Computed values

Bi3 In1 S6 (P2$_{1}$/m) / r²SCAN+rVV10 / valence-band density-of-states effective mass 0.75 m₀ / N$_{v}$ at 300 K 1.6e+19 cm^-3 / energy separation between the two highest valence bands 0.84 eV